Calculated properties

With r2SCAN, we obtain for monoclinic Ag₂HgGeSe₂S₂ (No. 5) an ion-clamped dielectric constant (r²SCAN) of 9.23.